First-principles data

Rb(H2SeO3)(HSeO3) [P212121] was studied in r²SCAN, where its calculated direct band gap equals 4.68 eV. Measurements on it find an optical gap of 4.84 eV (single crystal, 293 K, optical absorption edge). Within HSE, YOsH₅ [Cmcm] is found to have a calculated direct band gap of 2.62 eV, a calculated band-gap energy (incl. SOC) of 2.39 eV and a calculated smallest direct gap including spin–orbit coupling (SOC) of 2.51 eV. Within HSE, gallium orthotantalate (GaTaO₄) [I4₁md] is found to have a calculated direct band gap of 4.07 eV, a theoretical density of 8.04 g/cc and an energy relative to competing phases of 45 meV/atom. Within HSE, Ta₂VS₆ [Cm] is found to have a calculated direct band gap of 1.08 eV and a calculated band-gap energy (incl. SOC) of 0.99 eV.